HISS run on monoclinic ordered LiBr0.5I0.5 (Cm), (010) face, thickness t = 8.6 Å finished: computed smallest direct gap = 5.929 eV
BLYP run on Ce7Ni3 (P63mc) finished: bulk modulus = 33 GPa; vs measured: bulk modulus = 24.6 GPa (298 K)
PBEsol run on tetragonal NiInSn intermetallic (I4/mmm) finished: bulk modulus = 88 GPa
OFR2 run on cubic TaCo2 intermetallic (Fd-3m), AFM stacking of FM (001) layers finished: density of states within about 0.2 eV of the Fermi level = 1.536 states/eV per atom, largest spin moment on one atom = 0.000 μB, energy relative to the ferromagnetic start = 6.28 meV per Co atom
r2SCAN+U+rVV10 run on monoclinic GdMnCl6 (gadolinium manganese chloride) (C2) finished: mean Bader basin volume (Gd) = 16.2 Å³, mean Bader basin volume (Mn) = 9.5 Å³, mean Bader basin volume (Cl) = 30.7 Å³
PBEsol run on LaScPtSi2 (I-4m2) finished: computed band gap = 0.00 eV
r2SCAN run on tetragonal In2Ga4P3As3 (P-4m2), neutral interstitial H atom (H_i), 24-atom supercell (remark: doubtful: two programs disagree under PBEsol) finished: net spin moment of the cell = 1 μB
r2SCAN with HSE06 band edges run on CaAl4O7 (C2/c), O vacancy, site 4e at 0 0.47 0.25 (remark: further charges may be stable) finished: transition level above valence band (+2/0) = 3.30 eV, transition level below conduction band (+2/0) = 2.53 eV
r2SCAN run on tetragonal MoRu3Ga2 intermetallic (P4/mmm) finished: electrons per atom (filled shells, Ga 4p) = 2.1, band centre from the Fermi level (filled shells, Ga 4p) = -4.10 eV
HSE06 run on tetragonal barium antimonate (P4/mmm), (001) in-plane biaxial strain of +2%, no out-of-plane cell relaxation finished: lowest optical phonon at the zone centre (negative if imaginary) = 119.5 cm⁻¹
r2SCAN run on orthorhombic Fe5Co3 intermetallic (Pmmm) finished: width of hyperbolic range = 0.00 eV, mean interband ε2 from 800 to 2500 nm = 26
r2SCAN+U run on monoclinic SrCoGe2O6 (C2/c), absolute temperature 300 K finished: cubic forces at classical thermal displacements percent of harmonic = 16, four phonon percent of heat carrying phonons scattering = 4, tunnelling percent of conductivity = 8
HSE06 run on orthorhombic W5Pt intermetallic (Cmmm) finished: volume = 15.7 Å³ per atom
r2SCAN run on 2H-YCuO2 (P63/mmc) finished: least Grüneisen parameter of a zone-centre line above 50 cm⁻¹ = -0.46, highest zone-centre line's Grüneisen parameter = 1.13, highest zone-centre line's slope with pressure = 6.67 cm⁻¹ per GPa, highest vibration at Γ, without the longitudinal shift = 731 cm⁻¹, slope with pressure of the highest Raman-active line = 6.13 cm⁻¹ per GPa, bulk modulus under hydrostatic pressure = 124 GPa
r2SCAN+rVV10 run on hexagonal NbN(10-12) on top of NbTe4(100) finished: work of separation = 2.38 J/m², shortest distance across = 2.68 Å, contact potential = -0.829 eV
r2SCAN+rVV10 run on GaP(110) on top of RuSb2(110), coincidence cell 2 finished: work of separation = 0.979 J/m², shortest distance across = 2.54 Å, interface dipole = 0.398 eV
HSE06 run on wurtzite GaN (P63mc), Cd on Ga's site next to P on N's site (remark: Cd_Ga–P_N(+5) can rearrange into a lower defect; Cd_Ga–P_N(+5) may not be converged; Cd_Ga–P_N can rearrange into a lower defect) finished: net spin moment (charge +5) = 0 μB
r2SCAN+rVV10 run on Zr3OS5 (Cm) finished: shear modulus = 24 GPa, Young's modulus = 59 GPa
r2SCAN run on orthorhombic Sc11Ag4Al9 intermetallic (Cmmm) finished: unscreened plasma energy of free electrons = 2.49 eV, least unscreened plasma energy over polarisations = 1.82 eV, lowest plasmon = 13.68 eV, plasmonic quality −ε1/ε2 at 633 nm = 0.05, sunlight absorbed by an opaque piece = 42 %, daylight through a 10 nm film = 20 %
HSE06 run on triclinic Ag7ZnMnGa7O8S8 (P1) finished: computed band gap = 1.78 eV
r2SCAN run on tetragonal K3MnH5 (potassium manganese hydride) (I4/mcm) finished: largest spin moment within a sphere = 3.40 μB
r2SCAN run on GdB12H12 (Cc) finished: magnetisation = 0.37 T, spin polarisation at Fermi level = -34 %
r2SCAN+rVV10 run on rhombohedral SiAsTe3 (R-3) finished: field gradient Vzz (Si) = -3.04 ×10²¹ V/m², field gradient's asymmetry (Si) = 0.00, field gradient Vzz (As) = 3.39 ×10²¹ V/m², field gradient's asymmetry (As) = 0.00, quadrupole coupling size (As) = 25.5 MHz, highest NQR line (As) = 12.8 MHz
r2SCAN run on antiperovskite Ca3PbO (Pm-3m), (110) face, top layer a half layer of Ca, then CaPbO, from the bulk band edges finished: surface electron affinity = 1.61 eV
r2SCAN+rVV10 shifted to the HSE06 gap run on rhombohedral K4La3BiS8 (potassium lanthanum bismuth sulfide) (R-3m) finished: refractive index at long wavelengths = 2.27, electronic permittivity = 5.14, refractive index at 589 nm = 2.40, birefringence at long wavelengths = 0.150, birefringence at 589 nm = 0.191, Abbe number = 13
WC run on monoclinic Sn2Si6C7Ge (Cm) finished: density of states within about 0.4 eV of the Fermi level = 0.073 states/eV per atom
SevenNet-l3i5 (machine-learned potential) run on tetragonal CaCo2SiGe (I4mm) finished: shear modulus (Hill average) = 46.92 GPa, Young's modulus (Hill average) = 121.8 GPa, elastic constant C11 = 166.5 GPa, elastic constant C12 = 64.30 GPa, elastic constant C13 = 77.47 GPa, elastic constant C33 = 134.7 GPa
r2SCAN run on Fe3Si (Pm-3m) finished: interband ε2 (0.5 eV) = 40, interband ε2 (0.75 eV) = 30, interband ε2 (1 eV) = 22, interband ε2 (1.25 eV) = 23, interband ε2 (1.5 eV) = 25, interband ε2 (2 eV) = 30
r2SCAN run on amorphous Fe67B28Hf5 (remark: a learned potential made the glass) finished: density = 7.906 g/cm³, formation energy = -0.062 eV/atom
r2SCAN+rVV10 run on tetragonal ordered In0.8Ga0.2Br (I4/m) finished: energy above hull = 100 meV/atom, cohesive energy = 2.73 eV/atom, density = 4.58 g/cm³
r2SCAN+D3(BJ)-ATM run on Pd5PtAg2 (Immm) finished: density of states within about 0.4 eV of the Fermi level = 0.958 states/eV per atom, energy of mixing from Pd3Ag and Pt3Ag in the Cmmm structure = -18.11 meV/atom
r2SCAN+rVV10 with HSE06 band edges run on rhombohedral Ba3Al3As5 (barium aluminum arsenide) (R-3c), As vacancy (V_As), Wyckoff position 18e at (0.63, 0, 0.25) (remark: further charges may be stable) finished: transition level above valence band (0/-1) = 1.55 eV, transition level below conduction band (0/-1) = 0.40 eV